Calculations on Sn<sub>Nb</sub> in TiNbCo<sub>6</sub> (space group P-6m2, hexagonal) (substituted fraction x = 1/6) with r2SCAN yield a lattice constant a of 5.094 Å, a lattice constant c of 4.089 Å, a mean distance from the doped site to its 12 nearest neighbours of 2.577 Å and a change in volume per atom of 0.516 %.

With GW (G0W0@r2SCAN), we obtain for ordered Ba<sub>0.8</sub>Sr<sub>0.2</sub>O (space group I4/m, tetragonal) a calculated smallest direct gap of 3.487 eV.

Calculations on KNdTe<sub>4</sub> (space group P4/nbm, tetragonal) (absolute temperature 300 K) with r2SCAN+rVV10 yield a cubic forces at classical thermal displacements percent of harmonic of 22, a four phonon percent of heat carrying phonons scattering of 6 and a tunnelling percent of conductivity of 8.

Calculations on ordered ScTiSb<sub>0.5</sub>As<sub>0.5</sub> (space group I4mm, tetragonal) with r2SCAN yield an elastic constant (C11) of 148 GPa, an elastic constant (C12) of 77.3 GPa, an elastic constant (C13) of 64.5 GPa, an elastic constant (C33) of 208 GPa, an elastic constant (C44) of 64.3 GPa and an elastic constant (C66) of 99.8 GPa.

With HSE12s+SOC, we obtain for the (11-20) surface of InGa3N2As2 (space group R3m) (9.1 Å film) a calculated band gap of 0.47 eV.

Calculations on the orthorhombic SrZnO<sub>2</sub>(001)/orthorhombic SrGd<sub>2</sub>O<sub>4</sub>(100) interface with r2SCAN+rVV10 yield a work of separation of 1.31 J/m², a shortest distance across of 2.26 Å and an interface dipole of 1.65 eV.

Calculations on AlGeP (space group P3m1, trigonal) with r2SCAN (remark: signs depend on the cell's orientation) yield a second-harmonic coefficient (d33) of -43.8 pm/V, a second-harmonic coefficient (d31) of 9.60 pm/V and a second-harmonic coefficient (d22) of 5.57 pm/V.

Calculations on KPt2Pb2 (space group C2/m) with r2SCAN yield a mean Bader charge (K) of 0.79 e, a mean Bader charge (Pt) of -0.77 e and a mean Bader charge (Pb) of 0.38 e.

With r2SCAN+rVV10, we obtain for BaZnSb<sub>2</sub> (space group P4/nmm, tetragonal) a nearest neighbours (Zn–Sb) of 2.74 Å, a nearest neighbours (Sb–Sb) of 3.14 Å and a nearest neighbours (Ba–Sb) of 3.53 Å.

With PET-OMat-S (machine-learned potential), we obtain for TaTiW<sub>2</sub> (space group Pm-3m, cubic) an energy of formation of 0.00 eV per atom.

Calculations on CrRhF<sub>6</sub> (space group P312, trigonal) with r2SCAN+U yield a density of 5.00 g/cm³ and an energy above competing phases of 33 meV/atom.

With r2SCAN, we obtain for Ag<sub>2</sub>TeO<sub>5</sub> (space group Cc, monoclinic) an elastic constant (C11) of 148 GPa, an elastic constant (C12) of 61.0 GPa, an elastic constant (C13) of 94.9 GPa, an elastic constant (C22) of 173 GPa, an elastic constant (C23) of 25.2 GPa and an elastic constant (C33) of 142 GPa.

With PBEsol, we obtain for IrPd<sub>2</sub> (space group I4/mmm, tetragonal) a volume of 14.4 Å³ per atom.

With r2SCAN with HSE06 band edges, we obtain for Cu<sub>Mg</sub> in cubic trimagnesium diphosphide a unpaired electrons (charge +1) of 2, a unpaired electrons (charge 0) of 1 and a unpaired electrons (charge -1) of 0.00.

Calculations on Sr<sub>2</sub>Mg<sub>5</sub>Ga<sub>3</sub> (space group P-4m2, tetragonal) with r2SCAN yield a resistivity times mean free path along worst axis of 54.3 ×10⁻¹⁶ Ω m².

Calculations on an AlOCl/WSTe heterobilayer with HSE06 with r2SCAN's spin-orbit shift yield a calculated lower sheet's gap of 1.65 eV and a calculated upper sheet's gap of 7.51 eV.